{"compound": "HgNiBr4", "space_group": "#166", "method": "r2SCAN+rVV10", "unit cell volume (hexagonal axes) [Å³]": 470.0, "number of atoms in the cell": 18}
{"compound": "Cu2MgIn2S5", "space_group": "#20", "method": "r2SCAN", "volume of the conventional unit cell [Å³]": 856.8, "number of formula units Z": 4}